Formula; Symmetry; Functional; Remark; Result
InAlSbAs; Pmm2; PET-MAD-S 1.6 (machine-learned potential); -; "volume of the conventional unit cell 114.8 Å³; number of formula units Z 1"
MgPtIn5; P4/mmm; DFT-r2SCAN; -; "unit-cell volume 162.5 Å³; number of formula units Z 1"
In8SbP3As4; R3m, rhombohedral; PET-OMAD-S (machine-learned potential); -; "cell volume V (hexagonal axes) 1339 Å³; number of formula units Z 3"
CrCoF2Cl2; Cmmm, orthorhombic; DFT (LDA); -; unit cell volume (Z = 2) 165.8 Å³
magnesium zinc sulfide Mg3ZnS4; P-43m, cubic; DFT-PBEsol; -; volume of the unit cell (8 atoms) 173.4 Å³
InGa5As3Sb3; Cm, monoclinic; DFT-PBEsol; -; "volume of the unit cell 634.5 Å³; number of formula units Z 2; volume per atom 26.44 Å³"
uranium rhenium boride UReB3; P63/mmc, hexagonal; rMS-RPBEl; -; "conventional cell volume 112.0 Å³; number of formula units Z 2"
titanium molybdenum carbide Ti3MoC4; R-3m, rhombohedral; DFT-r2SCAN; -; "unit cell volume (hexagonal axes) 243.7 Å³; number of atoms in the cell 24; volume per atom 10.15 Å³"
rhombohedral LaFeO3; R-3c; r2SCAN+U; -; "cell volume (hexagonal axes) 364.8 Å³; number of formula units Z 6"
CaSiN2; I-42d, tetragonal; r2SCAN+rVV10; -; "unit cell volume (Z = 4) 190.1 Å³; volume per atom 11.88 Å³"
intermetallic WMo; R-3m, rhombohedral; PET-OMAD-S (machine-learned potential); -; volume of the conventional unit cell (hexagonal axes, 6 atoms) 95.70 Å³
VP5O15; P21/m; r2SCAN+rVV10; -; unit cell volume (Z = 2) 571.6 Å³
sodium lithium zirconium selenide NaLiZrSe3; C2/m, monoclinic; DFT-r2SCAN; -; "unit cell volume 538.9 Å³; number of atoms in the cell 24"
α-Mg3Sb2; -; PET-MAD (a learned potential that was trained on r2SCAN), at its own relaxed structure and not DFT's; -; unit cell volume (Z = 1) 130.5 Å³
LiLa(CN2)2; P21/m, monoclinic; DFT-HSE06; -; "volume of the conventional unit cell 204.3 Å³; number of formula units Z 2"
yttrium gold aluminum silicide Y2AuAl6Si4; R-3m, rhombohedral; DFT-r2SCAN; -; "unit cell volume (hexagonal axes) 765.2 Å³; number of formula units Z 3; volume per atom 19.62 Å³"
LaNi3PtGa6; Amm2; DFT-PBEsol; -; "volume of the conventional unit cell 337.4 Å³; number of formula units Z 2"
francium rubidium hafnium fluoride FrRbHfF6; R3, rhombohedral; DFT-PBEsol; -; "unit-cell volume (hexagonal axes) 634.8 Å³; number of formula units Z 3"
intermetallic MgIrLi2; Fmmm, orthorhombic; PET-OMAD-S (machine-learned potential); -; "cell volume V 229.3 Å³; number of atoms in the cell 16"
intermetallic Sc2Mn3Zn3Cd; Cm, monoclinic; DFT-r2SCAN; -; "unit cell volume 269.4 Å³; number of formula units Z 2; volume per atom 14.96 Å³"
In5GaNAs5; Cm, monoclinic; DFT-PBEsol; -; "unit-cell volume (Z = 2) 594.5 Å³; volume per atom 24.77 Å³"
Y3Sc3C2; C2; r2SCAN+SOC; -; volume of the conventional unit cell (16 atoms) 360.9 Å³
In5PdSn2; Pmm2; SevenNet-l3i5 (machine-learned potential); doubtful: it relaxed to a cell whose proportions differ from the given one's by over 8%; "conventional cell volume 204.2 Å³; number of formula units Z 1"
tungsten molybdenum carbide WMo3C4; P63/mmc, hexagonal; DFT-PBEsol; -; "unit cell volume 164.8 Å³; number of formula units Z 2"
dysprosium phosphide Dy3P2; P-3m1, trigonal; rev-vdW-DF2; -; "unit cell volume (5 atoms) 125.6 Å³; volume per atom 25.12 Å³"
KLiSi2O5; P21, monoclinic; DFT-HSE06; -; volume of the unit cell (18 atoms) 240.3 Å³
KNd(CO3)2; Pmn21, orthorhombic; DFT-r2SCAN; -; "conventional cell volume 540.8 Å³; number of formula units Z 4"
scandium bismuth sulfide ScBi2S4; R-3m, rhombohedral; r2SCAN+rVV10; -; "volume of the unit cell (hexagonal axes) 495.2 Å³; number of formula units Z 3; volume per atom 23.58 Å³"
intermetallic FeIn3; P42/mnm, tetragonal; r2SCAN+rVV10; -; unit cell volume (Z = 4) 342.6 Å³
molybdenum zirconium nitride MoZr2N3; P21/m, monoclinic; MACE-MPA-0 (machine-learned potential); -; unit-cell volume (Z = 2) 140.5 Å³
intermetallic Hf2ZrCo9; R-3m, rhombohedral; PET-OMat-S (machine-learned potential); -; "volume of the unit cell (hexagonal axes) 467.6 Å³; number of atoms in the cell 36"
intermetallic ScRuNiAl; F-43m, cubic; BLYP; -; "cell volume 240.0 Å³; number of atoms in the cell 16; volume per atom 15.00 Å³"